RbTlPuF6 in P-31c; DFT (r2SCAN); hole effective mass m_h* in the (001) plane: 48 m₀
strontium zinc oxide in Pnma, B_{i}; DFT (r2SCAN); binding energy of a single interstitial B atom: -2.27 eV; volume occupied by a single inserted B atom: 15.9 Å3; B-induced change in net cell magnetic moment (one atom added): 1 μB
TaV2B6 in P6/mmm, (11-21) surface, ending in 3 B over TaV2; DFT (r2SCAN); average surface stress (f_xx + f_yy)/2 (positive in tension): 5.1 N/m
BaCuPd2O4 in Ama2; DFT (PBEsol); V/N: 12.7 Å3/atom
Zn3MnS4 in P3m1; r2SCAN+U; formation energy from the elements: -1.00 eV/atom
P63/mmc Re(10-11) on P-3c1 Mg4Nb2O9(0001); r2SCAN+rVV10; shortest interatomic distance across the interface: 2.08 Å; interface dipole Δ: 2.15 eV
FeAsP in P21/c; hybrid DFT (HSE06); computed energy gap: 1.39 eV
Ba3MgRu2O9 in P-3m1; DFT (r2SCAN); energy above hull (E_hull): 12 meV atom⁻¹; cohesive energy: 5.39 eV/atom; ρ_calc: 6.63 g cm⁻³